{"formula": "AgNa2KBr4", "sg": "I-4m2", "xc": "r2SCAN+rVV10", "magnetic moment [μB per formula unit]": 0.00}
{"formula": "MnYF6", "sg": "P42/mcm", "xc": "DFT-r2SCAN", "remark": "another spin order may be lower", "magnetic moment [μB per formula unit]": 4.0}
{"formula": "Pt3ZnS4", "sg": "P-43n", "xc": "r2SCAN+rVV10", "magnetic moment [μB per formula unit]": 0.00}
{"formula": "ZrLa2O5", "sg": "Pnma", "xc": "DFT-r2SCAN", "magnetic moment [μB per formula unit]": 0.00}
{"formula": "PdMnF6", "sg": "R-3", "xc": "r2SCAN+U", "magnetic moment [μB per formula unit]": 0.00}
{"formula": "ReLi2Cl6", "sg": "R-3", "xc": "HISS", "remark": "other calculations of this phase find no net moment", "magnetic moment [μB per formula unit]": 3.00}
{"formula": "BiTi11Ge11TaO48", "sg": "Amm2", "xc": "DFT-HSE06", "magnetic moment [μB per formula unit]": 0.00}
{"formula": "Li5Fe2O7", "sg": "P-1", "xc": "r2SCAN+U", "magnetic moment [μB per formula unit]": 0.00}